Calculations on tetragonal Cd4CuO5 in I4/m with r2SCANh (remark: the magnetic order is undecided) yield a largest atom-resolved magnetic moment of 0.72 μ_B, a saturation magnetization of 0.00 T and an E(lowest non-FM order) − E(FM) of -1 meV per magnetic atom.